Simulation summary

Compound; Symmetry; Theory; Remark; Total spin moment [μB/formula unit]
orthorhombic yttrium copper sulfide (Y2CuS); #63; r²SCAN+rVV10; -; 0.00
orthorhombic nickel indium oxide (NiIn2O4); #74; r²SCAN+U; -; 0.00
CeScCdH7; P4/nmm; r²SCAN+rVV10; the magnetic order is undecided; 0.00
monoclinic Al7CrO10(OH)4; #4; r²SCAN+U; the magnetic order is undecided; 3.00